Formula	Space group	Method	Result
GaBAl4N6	Cm	MACE-MPA-0 (machine-learned potential)	unit cell volume (Z = 2) 240.2 Å³; volume per atom 10.01 Å³
Ba3CaBiTe2Br	Immm	HSE06	cell volume V 655.3 Å³; number of formula units Z 2